First-principles data

formula & symmetry & functional & result \\
\hline
Ca$_{4}$NiAu$_{3}$ & Cm & r²SCAN & cell volume (Z = 2) 390.9 Å³ \\
AgCuHgSnS$_{4}$ & I$\bar{4}$ & r²SCAN+rVV10 & cell volume 361.3 Å³; number of formula units Z 2 \\